Calculated properties

hafnium silicate (HfSiO4) (I41/amd), Al–Al defect pair (Al_Si–Al_Si)
functional: PBE0
association energy for Al_Si^× + Al_Si^× → (Al_Si-Al_Si)^× (positive if bound): 0.85 eV
association energy for Al_Si′ + Al_Si′ → (Al_Si-Al_Si)′′ (positive if bound): -0.25 eV

scandium platinum silicide Sc3Pt7Si4 (C2/m)
functional: DFT-r2SCAN
stiffness coefficient c46: 1.1 GPa

magnesium rhodium arsenide Mg2Rh3As (R-3m)
functional: DFT-r2SCAN
ρλ product along the least favorable axis: 23.2 ×10⁻¹⁶ Ω m²

Ba2Ca3Bi4 intermetallic (P21/c)
functional: HSE06 + SOC
σ/τ (no doping, third principal direction, T = 300 K): 0.0035 ×10¹⁸ per Ω m s
σ/τ (no doping, third principal direction, T = 600 K): 0.17 ×10¹⁸ per Ω m s
σ/τ (no doping, third principal direction, T = 900 K): 0.72 ×10¹⁸ per Ω m s

cesium niobium selenide Cs3NbSe4 (Pnma), at 300 K
functional: r²SCAN+rVV10
force from third-order IFCs as % of that from second-order IFCs at classical thermal displacements: 21
four-phonon share of heat-carrying phonon scattering in per cent: 23
100 × κC/(κP + κC): 57

potassium thorium molybdenum oxide K4ThMo4O16 (I41/a)
functional: DFT-r2SCAN
n(Mo 4d) per atom summed over filled states: 3.4
VBM-referenced center of mass of the occupied Mo 4d partial DOS: -3.25 eV
n(O 2p) per atom summed over filled states: 4.8
VBM-referenced center of mass of the occupied O 2p partial DOS: -1.56 eV

ordered BaHf0.5Ti0.5O3 (Fm-3m), temperature: 300
functional: Boltzmann equation in the hybrid HSE06
average lattice thermal conductivity at 300 K (HSE06): 6.58 W/m-K
lowest directional lattice thermal conductivity at 300 K from the Boltzmann transport equation with HSE06: 6.58 W/m-K
HSE06 Boltzmann-transport lattice thermal conductivity anisotropy (highest/lowest direction) at 300 K: 1.00
mode-averaged phonon linewidth normalized by frequency at 300 K with the HSE06 hybrid functional: 2.5 %
coherence (tunnelling) conductivity normalised to total κL at 300 K (HSE06 + BTE): 6.67 %

Al2CS (P-3m1)
functional: DFT-r2SCAN
mass density: 2.56 g/cm^3
decomposition energy (negative if stable): -31 meV per atom
atomisation energy per atom: 5.16 eV per atom

lithium protactinium tin selenide Li2PaSn3Se6 (C2/m)
functional: r²SCAN+rVV10
total magnetic moment per atom: 0.0 μB/atom

magnesium iron iridium oxide Mg2FeIrO6 (R3)
functional: r²SCAN+U
Fe spin moment magnitude (with SOC): 3.85 Bohr magnetons
Ir spin moment magnitude (with SOC): 0.64 Bohr magnetons
net spin moment with SOC: 3.18 μB per formula unit

CdMg2Se2Te (Cmc21)
functional: DFT (LDA)
remark: doubtful: the cell isn't fully relaxed
formation energy from the elements: -0.9 eV per atom

Ca8PdAu2 intermetallic (C2/m)
functional: DFT-r2SCAN
N(EF): 0.63 per eV per atom